Calculated properties

CoNi₂Rh (I4/mmm) / DFT (r2SCAN) / unit cell volume (8 atoms): 92.96 Å³
ordered inverse spinel magnesium orthostannate (P4₁22) / hybrid DFT (HSE06) / cell volume V: 321.7 Å³ / number of formula units Z: 4
NbRhAl₂ (P4/mmm) / DFT (LDA) / cell volume (4 atoms): 57.80 Å³ / volume per atom: 14.45 Å³
Sr₂ZrPt₃Sb₄ (P4̄m2) / TM / unit cell volume (10 atoms): 237.7 Å³